Within r²SCAN, Rb5PaO5 [C2/c] is found to have a m_e*[010] of 0.62 m_0, a conduction-band effective mass at 15° from the a axis of 0.88 m_0 and an effective mass of electrons at an angle of 15° to the normal of the ab plane of 0.98 m_0.
N_O in SrBa2TeO6 [R-3] was studied in r²SCAN with HSE06 band edges (remark: further charges may be stable), where its emission bandwidth at 300 K for electron capture by a center of charge 0 equals 0.66 eV.
Within r²SCAN, PbTiS2 [R-3m] is found to have a volume magnetization μ_0M of 0.063 T and an electron spin polarisation at ε_F of 24 %.
ScAgSi2O6 [C2/c] was studied in r²SCAN, where its square root of the a-axis mean-square displacement of Ag at 298 K equals 0.161 Å, its RMS atomic displacement (Ag, b axis, 298 K) equals 0.096 Å, its rms vibrational amplitude of silver in the c direction at 298 K equals 0.120 Å, its square root of the a-axis mean-square displacement of Sc at 298 K equals 0.068 Å, its RMS atomic displacement (Sc, b axis, 298 K) equals 0.068 Å and its rms vibrational amplitude of scandium in the c direction at 298 K equals 0.070 Å.
Zn3Al [C2/m] (-2% biaxial strain in the (010) plane) was studied in HISS (remark: without LO-TO splitting), where its highest phonon wavenumber at q = 0 (without LO–TO splitting) equals 305 cm-1.
Within r²SCAN+U+rVV10, AuMnBr6 [C2/m] is found to have a Curie–Weiss θ of -8.4 K.
Within r²SCAN with HSE06 band edges, K_Ba in Ba4B2ON4 [Cmce] (site 8f at 0 0.19 0.31) (remark: further charges may be stable) is found to have a charge-state transition level (0/1-) referenced to the VBM of 0.56 eV and a charge-state transition level (0/1-) under the CBM of 3.44 eV.
ML PtSe2 on an In (001) electrode was studied in r²SCAN+rVV10, where its unrelaxed work of separation W_sep equals 0.525 J m⁻², its vertical distance between the monolayer and the surface equals 2.901 Å and its contact work function equals 4.069 eV.
InCu2Ca2 [Immm] was studied in r²SCAN, where its average volume per atom equals 22.3 Å3/atom.
MoNb4Sb4 [I4/m] was studied in r²SCAN, where its (ρλ)_max (worst transport axis) equals 59.5 ×10⁻¹⁶ Ω m².
Within HSE06, V_S in Ca5SrS6 [C2/m] (site 8j at 0.24 0.33 0.75) (remark: further charges may be stable) is found to have a charge-state transition level (2+/1+) referenced to the VBM of 1.79 eV, a charge-state transition level (2+/1+) under the CBM of 1.64 eV, a charge-state transition level (1+/0) referenced to the VBM of 2.84 eV and a charge-state transition level (1+/0) under the CBM of 0.58 eV.
Zn2CdMg3O6 [P3m1] was studied in SevenNet-l3i5 (machine-learned potential), where its minimum optical phonon frequency ω_min at the Γ point (imaginary modes negative) equals 45.03 cm-1.
Within r²SCAN with HSE06 band edges, Eu on Li's site in Li2MgBr4 [Cmmm] (in the growth that favours it most) is found to have a defect formation energy at the valence band maximum (q = +2) of -4.18 eV, a defect formation energy at the valence band maximum (q = +1) of -3.00 eV, a defect formation energy at the valence band maximum (q = 0) of 2.27 eV, a defect formation energy at the valence band maximum (q = -1) of 7.70 eV, a defect formation energy at the valence band maximum (q = -2) of 13.59 eV and a defect formation energy at the valence band maximum (q = -3) of 19.94 eV.
half-Heusler IrTiSb(100) surface (outermost layer TiSb, subsurface Ir, from the bulk band edges) was studied in HSE06, where its CBM depth below vacuum equals 2.84 eV.
Y3Ba2Si2O8F5 [Pba2] was studied in r²SCAN + spin-orbit coupling, where its VB spin splitting equals 0.00 meV and its spin splitting of the conduction band equals 0.00 meV.
MgCd2S3 [Immm] was studied in GGA-PBEsol, where its Θ_D (elastic) equals 357.5 K.